VNi2Sn [P21/m]; DFT (r2SCAN); formation energy: -0.12 eV per atom
orthorhombic MnAu2Ga [No. 47]; WC (remark: doubtful: it includes the strain energy of another functional's geometry); formation energy: -0.08 eV per atom
V10Fe [C2/m]; DFT (r2SCAN); formation energy: -0.03 eV per atom
AlS [C2/m]; r2SCAN+rVV10; formation energy: -0.97 eV per atom
orthorhombic ordered SnTe0.75S0.25 [No. 31]; r2SCAN+rVV10; formation energy: -0.30 eV per atom
Ge0.933Zn0.067Te [No. 160], chemically disordered alloy; r2SCAN+rVV10; formation energy: -0.06 eV per atom
rhombohedral KBiO3 [No. 167]; DFT (r2SCAN); formation energy: -1.23 eV per atom
Mg7Pb [P-6m2]; hybrid DFT (HSE06); formation energy: -0.04 eV per atom
Sc5Ge3 [P63/mcm]; DFT (r2SCAN); formation energy: -0.92 eV per atom
KAuP2 [Cm]; DFT (PBEsol); formation energy: -0.29 eV per atom
orthorhombic NbWRu2Rh2 [No. 44]; hybrid DFT (HSE06) (remark: doubtful: this method may have relaxed the cell to another structure than the given one); formation energy: 0.10 eV per atom
tetragonal CuAgSb [No. 139]; DFT (r2SCAN); formation energy: 0.07 eV per atom
monoclinic SrNi2S4 [No. 11]; DFT (r2SCAN); formation energy: -0.95 eV per atom
tetragonal HfCdZn [No. 129]; hybrid DFT (HSE06) (remark: doubtful: it includes the strain energy of another functional's geometry); formation energy: -0.07 eV per atom
cubic Tm2Sn2O7 [No. 227]; DFT (r2SCAN); formation energy: -2.88 eV per atom
K2RbYI6 [R3]; optPBE-vdW (remark: doubtful: it includes the strain energy of another functional's geometry); formation energy: -1.79 eV per atom
rhombohedral RhAgF6 [No. 148]; WC; formation energy: -1.41 eV per atom
Sc3TiAl4 [P4/mmm]; DFT (r2SCAN); formation energy: -0.43 eV per atom
Na2O [Fm-3m]; r2SCAN+rVV10; formation energy: -1.38 eV per atom; vs observed: formation enthalpy -1.44 eV/atom (anti-fluorite, 298 K)
orthorhombic Hg2PdF4 [No. 71]; r2SCAN+rVV10; formation energy: -1.35 eV per atom
tetragonal K2PbP4O12 [No. 82]; DFT (r2SCAN); formation energy: -2.34 eV per atom
AuCu3-type LuPd3; revPBE+D3; formation energy: -0.89 eV per atom
hexagonal YPd6Ge4 [No. 187]; DFT (r2SCAN); formation energy: -0.67 eV per atom
tetragonal ordered ZrSiTe0.5Se0.5 [No. 99]; LAK (remark: doubtful: it includes the strain energy of another functional's geometry); formation energy: -0.91 eV per atom